Simulation summary

| Formula | System | Functional | Remark | Transition level above valence band (0/-1) [eV] |
|---|---|---|---|---|
| cubic diamond (C) | O(C)–As(C) pair | r2SCAN | As_C–O_C(0) has rearranged away from the named sites; As_C–O_C(-1) is lower with its parts further apart | 2.97 |